DFT-r2SCAN predicts that Fe$_{5}$In$_{3}$Si$_{2}$ [Cmcm] has a unit-cell volume of 612.0 Å³ and a number of atoms in the cell of 40.
AM05 gives RbFeO6Cl [P312] a unit-cell volume (Z = 1) of 124.2 Å³ and a volume per atom of 13.80 Å³.
optPBE-vdW predicts that LiSeAsS [Cm] has a unit-cell volume (8 atoms) of 170.4 Å³.
CHGNet 0.3.0 (machine-learned potential) gives KBe4As3 [P4/mmm] a unit-cell volume of 137.8 Å³ and a number of formula units Z of 1.